Computed values

PBEsol run on Cd2HgBeS4 (Pmm2) finished: lowest optical phonon at the zone centre (negative if imaginary) = 31.67 cm⁻¹
PBEsol run on TiNi₅Sb (P4/mmm) finished: lowest optical phonon at the zone centre (negative if imaginary) = 117.5 cm⁻¹, resistivity from phonons at 300 K (in the basal plane) = 56.64 μΩ cm, resistivity from phonons at 300 K (along c) = 88.94 μΩ cm, electron-phonon coupling constant λ = 0.366, electrons' mean free path at 300 K = 4.104 nm